{"compound": "monoclinic GaNbO₄", "space_group": "C2/m, No. 12", "method": "r2SCAN", "elastic constant (C44) [GPa]": 56.0, "elastic constant (C55) [GPa]": 57.7, "elastic constant (C66) [GPa]": 58.2, "elastic constant (C15) [GPa]": -2.8, "elastic constant (C25) [GPa]": -9.1, "elastic constant (C35) [GPa]": 3.4}
{"compound": "triclinic Ga₂S₂Te₂Zn", "space_group": "P1, No. 1", "method": "r2SCAN+rVV10", "elastic constant (C44) [GPa]": 40.7, "elastic constant (C55) [GPa]": 38.1, "elastic constant (C66) [GPa]": 34.9, "elastic constant (C14) [GPa]": 0.7, "elastic constant (C15) [GPa]": -1.5, "elastic constant (C16) [GPa]": -0.5}
{"compound": "Y2AuSi", "space_group": "Amm2", "method": "r2SCAN", "elastic constant (C44) [GPa]": 42.4, "elastic constant (C55) [GPa]": 61.0, "elastic constant (C66) [GPa]": 70.9}
{"compound": "monoclinic AgBa₂P₂", "space_group": "C2/m, No. 12", "method": "r2SCAN+rVV10", "elastic constant (C44) [GPa]": 33.1, "elastic constant (C55) [GPa]": 37.5, "elastic constant (C66) [GPa]": 21.2, "elastic constant (C15) [GPa]": -9.7, "elastic constant (C25) [GPa]": -0.2, "elastic constant (C35) [GPa]": 0.6}
{"compound": "FeB-type BHf", "method": "r2SCAN", "elastic constant (C44) [GPa]": 188, "elastic constant (C55) [GPa]": 166, "elastic constant (C66) [GPa]": 209}
{"compound": "La2Cu3Au2", "space_group": "C2/m", "method": "r2SCAN", "elastic constant (C46) [GPa]": 8.3}
{"compound": "monoclinic AsSc₃Se", "space_group": "P2₁/m, No. 11", "method": "r2SCAN", "elastic constant (C46) [GPa]": -5.0}
{"compound": "tetragonal HfMnPt₆", "space_group": "P4/mmm, No. 123", "method": "r2SCAN", "elastic constant (C11) [GPa]": 331, "elastic constant (C12) [GPa]": 184, "elastic constant (C13) [GPa]": 191, "elastic constant (C33) [GPa]": 331, "elastic constant (C44) [GPa]": 122, "elastic constant (C66) [GPa]": 115}